Na2FeF5 (C2/c); r2SCAN+U; volume per atom 13.3 Å^3/atom
SrTa3Se6 (P63/mcm); r2SCAN+rVV10; C_abs/V of a small sphere in water (400–700 nm) 7.7 μm²/μm³; C_abs/V of a small sphere in water (700–1350 nm) 0.37 μm²/μm³
Im-3m Cr(110) on P63/mmc WSe2(0001); r2SCAN+rVV10 with HSE06 band edges (remark: this method failed a lab check: a barrier's change between two metals on one substrate); barrier height ΦBn 0.566 eV; barrier height ΦBp 0.850 eV
ScRhAl (Pnma); r²SCAN; CIELAB lightness L* 78; CIE a* -2; CIELAB b* 1; chroma in the CIE L*a*b* colour space 2
Ba2Pt2Sn (C2/c); r²SCAN; mean atoms-in-molecules (AIM) charge on Ba 1.22 e; mean atoms-in-molecules (AIM) charge on Pt -1.16 e; mean atoms-in-molecules (AIM) charge on Sn -0.13 e
TaNb3Mo4 (Pmmm); r²SCAN; bulk modulus B 231 GPa
Mn3Pt4Au (Pmmm); r²SCAN; C11 264 GPa; C12 158 GPa; C13 156 GPa; C22 262 GPa; C23 134 GPa; C33 259 GPa
Li6PO5Cl (F-43m); r²SCAN; enthalpy of formation -2.42 eV per atom
C6H20CuN4O6 (P-1); r2SCAN+rVV10 shifted to the HSE06 gap; direct absorption onset at α = 1 μm⁻¹ 4.58 eV; theoretical blueshift of the absorption onset from the bandgap 0.55 eV; direct absorption onset at α = 10 μm⁻¹ 6.49 eV; direct contribution to the absorption coefficient at 589 nm 0.00 per μm; limiting efficiency of a 0.5-micrometre-thick solar cell based on the direct absorption spectrum 0.0 %
AlGeP (P3m1), (10-11) surface, Al termination above P; r²SCAN; WF 5.10 eV
La3Pd2PtSn3 (P-62m); r²SCAN; real relative permittivity (n² − k²) at 633 nm 2.5; imaginary part of the dielectric function at 633 nm 23
K3Sm2ErTe6 (C2/m); r2SCAN+rVV10 (remark: 4f levels left out); E_hull 2 meV per atom; volumetric mass density 5.28 g/cm³; SOC-corrected formation energy -1.645 eV per atom